formula	space group	system	method	remark	result
Lu0.208Sc1.792O3	Ia-3, No. 206	substitutionally disordered alloy	HSE06 hybrid DFT	-	calculated band gap with SOC 5.51 eV
Pm-3m Fe4N(110) on P-4m2 Ga2AsP(100) [zincblende (110)]	-	-	r2SCAN+rVV10 with HSE06 band edges	this method failed a lab check: a barrier's change between two metals on one substrate	n-SBH 1.29 eV; p-SBH 0.47 eV
MgBa3O	Pm-3m, No. 221	(111) surface plane, terminated by a half-occupied layer of O, with Ba3Mg beneath	r2SCAN+rVV10	-	surface energy 0.6 J m⁻²
AlV6P	Pm-3, No. 200	-	r2SCAN meta-GGA	-	volume scaling exponent of the magnetic moment -0.13; bulk modulus −V(∂P/∂V) 193 GPa